- Sc2NiOs3 (R-3m, no. 166): r2SCAN, quasi-harmonic to first order, at constant pressure, with the electrons' part, if any constant-pressure heat capacity C_p at 300 K computed with the r2SCAN functional 145.2 J/(mol K)
- Ca4PdCu (C2/c, no. 15): r²SCAN hull distance 58 meV per atom, cohesive energy of the solid 2.98 eV/atom, DOS(E_F) 0.55 per eV per atom, unrenormalised electronic heat capacity coefficient 7.80 mJ/(mol K²), density 3.14 g/cm³